Calculated properties

PBEsol predicts that orthorhombic MgSiAs2O8 (Amm2) has a unit cell volume (24 atoms) of 272.4 Å³.
EAM (force field) predicts that NiCu3 (C2/m) has a unit cell volume of 93.53 Å³ and a number of atoms in the cell of 8.
optB88-vdW gives cubic VTaNbIr (F-43m) a volume of the unit cell (Z = 4) of 252.7 Å³.
r2SCAN predicts that orthorhombic Cr3BO6 (Pnma) has a unit cell volume (Z = 4) of 366.0 Å³.
r²SCAN+U+rVV10 gives monoclinic VTcBr2Cl4 (C2) a volume of the conventional unit cell (Z = 2) of 390.9 Å³.
SevenNet-0 (machine-learned potential) predicts that orthorhombic YSc2InN4 (Pmm2) has a cell volume V of 102.0 Å³ and a number of formula units Z of 1.
r2SCAN gives GaV4S8 (F-43m) a unit-cell volume of 913.6 Å³ and a number of formula units Z of 4.
SevenNet-0 (machine-learned potential) gives orthorhombic ordered In0.6Ga0.4P0.6As0.4 (Imm2) a unit cell volume (20 atoms) of 504.3 Å³.